DFT results

Formula  Symmetry  measured  Method  Remark  Result
B2 AuZn  Pm-3m  formation enthalpy -46.1 kJ/mol (298 K)  the RPA on formation and cohesion (on r²SCAN's orbitals)  -  energy of formation from the elements within the RPA -0.25 eV per atom; RPA atomization energy per atom 2.45 eV per atom
Hf3ZrN  Cm  -  the RPA on formation and cohesion (on r²SCAN's orbitals)  from hcp Zr  energy of formation from the elements within the RPA -0.74 eV per atom
Sc$_{2}$LiO$_{3}$  Immm  -  the RPA on formation and cohesion (on r²SCAN's orbitals)  -  energy of formation from the elements within the RPA -3.17 eV per atom; RPA atomization energy per atom 5.95 eV per atom
B1 YTe  -  -  the RPA on formation and cohesion (on r²SCAN's orbitals)  -  energy of formation from the elements within the RPA -1.52 eV per atom; RPA atomization energy per atom 4.76 eV per atom
BeB$_{2}$O$_{4}$  P2$_{1}$/m  -  the RPA on formation and cohesion (on r²SCAN's orbitals)  -  energy of formation from the elements within the RPA -2.74 eV per atom; RPA atomization energy per atom 6.19 eV per atom